[GGA-PBE] Bi₂TbO₄Br in P4/mmm, no. 123: unit cell volume = 144.3 Å³, number of formula units Z = 1
[GGA-PBE] Hg₃K₂Ge₂S₈ in C2, no. 5: unit cell volume (30 atoms) = 840.5 Å³
[r²SCAN+rVV10] Bi₂SbTe₄ in R3̄m, no. 166: unit cell volume (hexagonal axes) = 708.5 Å³, number of atoms in the cell = 21, volume per atom = 33.74 Å³
[r²SCAN+rVV10] GaLaSiO in R3m, no. 160: unit cell volume (hexagonal axes) = 241.8 Å³, number of formula units Z = 3
[HSE] PtPdIr₈ in P4/m, no. 83: unit cell volume (Z = 1) = 141.5 Å³
[r²SCAN] AlZnIrCo in F4̄3m, no. 216: unit cell volume = 204.6 Å³, number of formula units Z = 4
[r²SCAN] BeAu₂ in Pnnm, no. 58: unit cell volume (Z = 2) = 90.78 Å³
[r²SCAN] C54 TiGe₂ in Fddd, no. 70: unit cell volume (Z = 8) = 379.7 Å³
[PET-OMat-S (machine-learned potential)] cubic MnK₂F₆: unit cell volume = 588.4 Å³, number of formula units Z = 4
[LDA] PNO₂F₆ in C2/m, no. 12: unit cell volume = 196.3 Å³, number of formula units Z = 2, volume per atom = 9.813 Å³
[TM] AlB2-type ZrB2 in P6/mmm: unit cell volume (3 atoms) = 30.39 Å³
[r²SCAN+U+rVV10] TlMnCl3 in Pnma: unit cell volume = 492.4 Å³, number of atoms in the cell = 20
[r²SCAN+rVV10] Ru₃K₄Cl₁₂ in R3̄m, no. 166: unit cell volume (hexagonal axes) = 1378 Å³, number of formula units Z = 3, volume per atom = 24.18 Å³
[r²SCAN+rVV10] CoLaAs in I4₁md, no. 109: unit cell volume (12 atoms) = 241.0 Å³
[MACE-MPA-0 (machine-learned potential)] AlV₂B₂ in Cmmm, no. 65: unit cell volume (10 atoms) = 102.1 Å³
[r²SCAN+SOC] Au2CuAl in Cmmm: unit cell volume (8 atoms) = 120.8 Å³, volume per atom = 15.10 Å³
[SevenNet-l3i5 (machine-learned potential)] InGaAl2P4 in R3m: unit cell volume (hexagonal axes) = 530.4 Å³, number of formula units Z = 3
[r²SCAN] ZrRuB in Pmma: unit cell volume = 238.7 Å³, number of formula units Z = 6
[HSE06+D3] C₆H₁₂N₂O₄ in P1̄, no. 2: unit cell volume (Z = 1) = 193.9 Å³
[HSE06+D3(BJ)] Ti₂ZrSSe₅ in P3m1, no. 156: unit cell volume = 188.9 Å³, number of atoms in the cell = 9, volume per atom = 20.99 Å³
[r²SCAN+U] W₄SiO₁₂ in C2/c, no. 15: unit cell volume (Z = 4) = 1185 Å³
[GGA-PBEsol] Ga₃AlSb₃P in R3m, no. 160: unit cell volume (hexagonal axes) = 632.5 Å³, number of formula units Z = 3
[r²SCAN+rVV10] BaAg₂O₂Br₂ in I4/mmm, no. 139: unit cell volume = 290.5 Å³, number of formula units Z = 2
[r²SCAN+rVV10] C₁₃H₁₄N₄O₅ in P1̄, no. 2: unit cell volume = 635.8 Å³, number of atoms in the cell = 72